Q: What does AM05 give for Ti8AgPdZn2 (space group I4/mmm)?
A: The volume of the conventional unit cell is 380.7 Å³ and the number of atoms in the cell is 24.

Task: estimate the N12 result for LiBa2CuSb2 (space group P-6m2).
Answer: volume of the conventional unit cell 176.2 Å³ and number of formula units Z 1

Q: What does PET-MAD-S 1.6 (machine-learned potential) give for ZrTiNb4Si12 (space group P2)?
A: The volume of the conventional unit cell is 264.5 Å³ and the number of formula units Z is 1.

Task: estimate the SevenNet-0 (machine-learned potential) result for Sr3GeO4 (space group Amm2).
Answer: volume of the conventional unit cell (Z = 2) 269.8 Å³

Task: estimate the HSE result for TaCu3 (space group P-6m2).
Answer: volume of the conventional unit cell 56.01 Å³ and number of atoms in the cell 4

Task: estimate the GGA-PBEsol result for ScSI (space group Pmmn).
Answer: volume of the conventional unit cell (6 atoms) 176.1 Å³

Q: What does r²SCAN give for Mg3W7N12 (space group P-31m)?
A: The volume of the conventional unit cell is 224.0 Å³ and the number of atoms in the cell is 22.

Q: What does PET-OMAD-S (machine-learned potential) give for Zr12In2BiSb (space group Fm-3)?
A: The volume of the conventional unit cell (Z = 4) is 1386 Å³.

Q: What does HSE give for Gd7HfV7SiO32 (space group Cm)?
A: The volume of the conventional unit cell (96 atoms) is 1280 Å³.

Q: What does r²SCAN give for NbCoAl5 (space group P4/mmm)?
A: The volume of the conventional unit cell (7 atoms) is 106.3 Å³ and the volume per atom is 15.18 Å³.

Task: estimate the GGA-PBEsol result for Ba4AsSe2I (space group P2/m).
Answer: volume of the conventional unit cell 297.3 Å³ and number of atoms in the cell 8

Q: What does r²SCAN give for CaBe2Ge2-type ThNi2P2?
A: The volume of the conventional unit cell (10 atoms) is 151.1 Å³ and the volume per atom is 15.11 Å³.

Q: What does MACE-MPA-0 (machine-learned potential) give for FeNiMn12Pd2 (space group Amm2)?
A: The volume of the conventional unit cell (Z = 2) is 381.6 Å³.

Q: What does r²SCAN give for Al5N3As2 (space group R3m) (remark: doubtful: this method may have relaxed the cell to another structure than the given one)?
A: The volume of the conventional unit cell (hexagonal axes) is 442.2 Å³, the number of atoms in the cell is 30 and the volume per atom is 14.74 Å³.

Task: estimate the r²SCAN result for ZnGeSiO5 (space group C2/c).
Answer: volume of the conventional unit cell (32 atoms) 340.2 Å³

Q: What does PBE0 give for K8Li8Pb7VF48 (space group P312)?
A: The volume of the conventional unit cell is 1190 Å³ and the number of atoms in the cell is 72.